DFT results

Task: estimate the PBEsol+DMFT result for tetragonal S4V5 in I4/m (under uniaxial strain of -0.5% in the [001] direction).
Answer: coefficient of the T-linear term in the electronic heat capacity 18.315 mJ/(mol K²)

Q: What does r2SCAN give for La2Mg6Ge3 in P-62m?
A: The energy above the convex hull is 23 meV atom⁻¹, the cohesive energy E_c is 3.20 eV per atom, the total DOS at the Fermi energy is 0.14 per eV per atom, the unenhanced Sommerfeld coefficient γ is 3.5 mJ/(mol K²) and the mass density is 4.13 g cm⁻³.